| crystal | symmetry | functional | result |
|---|---|---|---|
| Rh5Al2Si | Pbam | r2SCAN | cell volume V (16 atoms) 212.2 Å³; volume per atom 13.26 Å³ |
| NbTcO4 | P2_1, no. 4 | r2SCAN | cell volume V 135.2 Å³; number of formula units Z 2 |
| Ca3V2O8 | C2/c, no. 15 | r2SCAN | cell volume V (52 atoms) 668.7 Å³ |
| Ca2Pt2Al | C2/c, no. 15 | r2SCAN | cell volume V 426.4 Å³; number of atoms in the cell 20 |
| LuYV2O8 | I-4m2, no. 119 | r2SCAN | cell volume V (24 atoms) 312.5 Å³; volume per atom 13.02 Å³ |
| ZrSi2 | Cmcm, no. 63 | r2SCAN | cell volume V (Z = 4) 200.8 Å³ |
| tetragonal SrTiO3 | I4/mcm, no. 140 | SevenNet-l3i5 (machine-learned potential) | cell volume V 245.0 Å³; number of formula units Z 4; volume per atom 12.25 Å³ |
| Pd3Ir2NiSi3 | Pm, no. 6 | r2SCAN | cell volume V (Z = 1) 122.7 Å³ |
| γ-PdCl2 | - | optPBE-vdW | cell volume V (Z = 2) 140.0 Å³ |
| NiMnO2(OH) | Cmc2_1, no. 36 | r2SCAN+U | cell volume V (24 atoms) 221.3 Å³ |
| TmMn2Sn2 | I4/mmm, no. 139 | PBEsol | cell volume V (Z = 2) 199.8 Å³ |
| P | R-3m, no. 166 | vdW-DF2 | cell volume V (hexagonal axes) 711.2 Å³; number of atoms in the cell 24; volume per atom 29.63 Å³ |
| Sc6Sn2O | P-3m1 | r2SCAN | cell volume V (9 atoms) 179.3 Å³; volume per atom 19.92 Å³ |
| Ca2MgCo2Si2 | I4/mmm | r2SCAN+rVV10 | cell volume V 264.2 Å³; number of formula units Z 2 |
| Pd5In3 | Pbam, no. 55 | r2SCAN | cell volume V 267.5 Å³; number of formula units Z 2 |
| CoAl5 | P2/m, no. 10 | PET-OMat-S (machine-learned potential) | cell volume V 88.10 Å³; number of atoms in the cell 6; volume per atom 14.68 Å³ |
| AgSbTe2 | R-3m, no. 166 | PET-OMAD-S (machine-learned potential) | cell volume V (hexagonal axes) 323.7 Å³; number of atoms in the cell 12 |
| GeSi2 | I4_1/amd, no. 141 | PET-MAD-S 1.6 (machine-learned potential) | cell volume V (12 atoms) 251.4 Å³ |
| 211 MAX phase Ti2AlC | - | MS2 | cell volume V 110.5 Å³; number of atoms in the cell 8 |
| W5Mo2 | C2/m | PBE | cell volume V 224.9 Å³; number of atoms in the cell 14 |
| BAsF6 | P-1 | r2SCAN+rVV10 | cell volume V 207.5 Å³; number of formula units Z 2 |
| TiMo2S2Se4 | P3m1, no. 156 | r2SCAN+D3(BJ) | cell volume V (Z = 1) 184.6 Å³ |
| Ta2Co3Ir | P-3m1, no. 164 | PBE | cell volume V 81.12 Å³; number of atoms in the cell 6; volume per atom 13.52 Å³ |
| zincblende AlAs | - | r2SCAN+rVV10 | cell volume V 181.8 Å³; number of atoms in the cell 8 |